Computed values

- InAlSe2 (C2/c, #15): HSE06+SOC σ/τ (no doping, third principal direction, T = 300 K) 2e-05 ×10¹⁸ per Ω m s, σ/τ (no doping, third principal direction, T = 600 K) 0.013 ×10¹⁸ per Ω m s, σ/τ (no doping, third principal direction, T = 900 K) 0.14 ×10¹⁸ per Ω m s
- BaMg3Sn2 (C2/m, #12): r²SCAN+SOC (remark: The undoped crystal's own electrons and holes change the coefficient by 10 μV/K or more up to 10²¹ per cm³ at 300 K, up to 10²¹ at 600 K and up to 10²¹ at 900 K, and the second set's often at heavier doping and lower temperature too. Those values hang on the overlap, and on giving electrons and holes the same relaxation time. r2SCAN can close a real gap. HSE06 gives these bands no gap) intrinsic electrical conductivity divided by the relaxation time at room temperature 74 ×10¹⁸ per Ω m s, intrinsic electrical conductivity divided by the relaxation time at 600 K 77 ×10¹⁸ per Ω m s, intrinsic electrical conductivity divided by the relaxation time at 900 K 81 ×10¹⁸ per Ω m s
- Sb2Se3 (C2/m, #12): r²SCAN+SOC (remark: The undoped crystal's own electrons and holes change the coefficient by 10 μV/K or more up to 10¹⁸ per cm³ at 600 K and up to 10¹⁹ at 900 K, and the second set's often at heavier doping and lower temperature too. Those values, of which some even have their sign reversed, hang on the gap, and on giving electrons and holes the same relaxation time. r2SCAN usually makes a gap too narrow. HSE06 gives these bands a gap of 0.75 eV) intrinsic electrical conductivity in the most conductive direction divided by the relaxation time at room temperature 6.4e-05 ×10¹⁸ per Ω m s, intrinsic electrical conductivity in the most conductive direction divided by the relaxation time at 600 K 0.051 ×10¹⁸ per Ω m s, intrinsic electrical conductivity in the most conductive direction divided by the relaxation time at 900 K 0.72 ×10¹⁸ per Ω m s, undoped conductivity-to-relaxation-time ratio in the second most conductive principal direction at room temperature 6e-05 ×10¹⁸ per Ω m s, undoped conductivity-to-relaxation-time ratio in the second most conductive principal direction at 600 K 0.043 ×10¹⁸ per Ω m s, undoped conductivity-to-relaxation-time ratio in the second most conductive principal direction at 900 K 0.51 ×10¹⁸ per Ω m s
- CuSbS3 (R-3): r²SCAN+SOC (remark: The undoped crystal's own electrons and holes change the coefficient by 10 μV/K or more up to 10¹⁸ per cm³ at 300 K, up to 10¹⁹ at 600 K and up to 10²⁰ at 900 K, and the second set's often at heavier doping and lower temperature too. Those values, of which some even have their sign reversed, hang on the gap, and on giving electrons and holes the same relaxation time. r2SCAN usually makes a gap too narrow. HSE06 gives these bands a gap of 0.86 eV) σa/τ (undoped, 300 K) 0.013 ×10¹⁸ per Ω m s, σa/τ (undoped, 600 K) 0.55 ×10¹⁸ per Ω m s, σa/τ (undoped, 900 K) 2.6 ×10¹⁸ per Ω m s, conductivity-to-relaxation-time ratio (undoped, c direction, 300 K) 0.0036 ×10¹⁸ per Ω m s, conductivity-to-relaxation-time ratio (undoped, c direction, 600 K) 0.11 ×10¹⁸ per Ω m s, conductivity-to-relaxation-time ratio (undoped, c direction, 900 K) 0.39 ×10¹⁸ per Ω m s
- Cs2LiVS4 (Fddd, #70): r²SCAN+SOC intrinsic electrical conductivity divided by the relaxation time at 900 K 7.1e-05 ×10¹⁸ per Ω m s
- CsCuZrSe3 (Cmcm, #63): HSE06+SOC intrinsic electrical conductivity divided by the relaxation time at 600 K 0.00097 ×10¹⁸ per Ω m s, intrinsic electrical conductivity divided by the relaxation time at 900 K 0.036 ×10¹⁸ per Ω m s
- K4ZnP2 (R-3m, #166): r²SCAN+SOC (remark: The undoped crystal's own electrons and holes change the coefficient by 10 μV/K or more up to 10¹⁸ per cm³ at 900 K, and the second set's often at heavier doping and lower temperature too. Those values hang on the gap, and on giving electrons and holes the same relaxation time. r2SCAN usually makes a gap too narrow. HSE06 gives these bands a gap of 1.69 eV) intrinsic electrical conductivity divided by the relaxation time at 900 K 0.0033 ×10¹⁸ per Ω m s
- CuInSeS (Cc, #9): r²SCAN+SOC (remark: The undoped crystal's own electrons and holes change the coefficient by 10 μV/K or more up to 10¹⁸ per cm³ at 300 K, up to 10¹⁹ at 600 K and up to 10²⁰ at 900 K, and the second set's often at heavier doping and lower temperature too. Those values, of which some even have their sign reversed, hang on the gap, and on giving electrons and holes the same relaxation time. r2SCAN usually makes a gap too narrow. HSE06 gives these bands a gap of 1.00 eV) σ/τ (no doping, third principal direction, T = 300 K) 0.015 ×10¹⁸ per Ω m s, σ/τ (no doping, third principal direction, T = 600 K) 0.40 ×10¹⁸ per Ω m s, σ/τ (no doping, third principal direction, T = 900 K) 1.4 ×10¹⁸ per Ω m s